Calculated properties

YZrS (P4/nmm)
functional: DFT (r2SCAN)
volume of the conventional unit cell: 135.7 Å³
number of formula units Z: 2

KSnP (P63mc)
functional: r²SCAN+rVV10
cell volume (6 atoms): 174.1 Å³
volume per atom: 29.02 Å³

2-MnP4 (P-1)
functional: r²SCAN+rVV10
conventional cell volume: 144.1 Å³
number of formula units Z: 2

RbLiMoO4 (P63)
functional: PET-OMat-S (machine-learned potential)
unit cell volume: 263.6 Å³
number of formula units Z: 2

Al5NP4 (Imm2)
functional: DFT-PBEsol
unit cell volume: 359.6 Å³
number of atoms in the cell: 20

KNaTiO3 (C2/c)
functional: hybrid DFT (HSE06)
cell volume V: 344.9 Å³
number of atoms in the cell: 24

MnSe2O5 (C2/c)
functional: r²SCAN+U
conventional cell volume (Z = 4): 456.0 Å³
volume per atom: 14.25 Å³

Ba3SrZn2S6 (Cm)
functional: PET-OMat-S (machine-learned potential)
cell volume V (24 atoms): 663.5 Å³

Nowotny–Juza LiCdP
functional: rSCAN
cell volume V (12 atoms): 226.2 Å³

ScZr2CTe (Cmcm)
functional: DFT (r2SCAN)
volume of the conventional unit cell: 375.8 Å³
number of atoms in the cell: 20
volume per atom: 18.79 Å³

HfWSe2Te2 (P3m1)
functional: rVV10
volume of the conventional unit cell: 156.7 Å³
number of formula units Z: 1

ScIn2Sb2As (P-6m2)
functional: DFT (LDA)
unit-cell volume (6 atoms): 193.6 Å³

LiMg2Pt3Sb3 (Imm2)
functional: DFT (r2SCAN)
unit-cell volume: 365.9 Å³
number of atoms in the cell: 18
volume per atom: 20.33 Å³

SrCuS2O6 (P-1)
functional: DFT (r2SCAN)
volume of the unit cell (80 atoms): 1080 Å³

SrSnGeSe4 (Ama2)
functional: r²SCAN+rVV10
cell volume: 778.7 Å³
number of formula units Z: 4
volume per atom: 27.81 Å³

NaAlTe2 (Ibam)
functional: r²SCAN+rVV10
unit-cell volume: 458.7 Å³
number of formula units Z: 4